Simulation summary

- monoclinic Na4Ca2GeAs4 [Cc]: r2SCAN+rVV10 4s-projected electron count per Ge site in the occupied bands 1.3, normalized first moment of the occupied Ge 4s projected density of states about the VBM -9.42 eV, 4p-projected electron count per Ge site in the occupied bands 2.6, 4s-projected electron count per As site in the occupied bands 1.7, normalized first moment of the occupied As 4s projected density of states about the VBM -9.82 eV, 4p-projected electron count per As site in the occupied bands 4.5
- orthorhombic Hf6Fe5Ni [Immm]: r2SCAN abs(m_spin) on Ni (SOC) 0.45 μ_B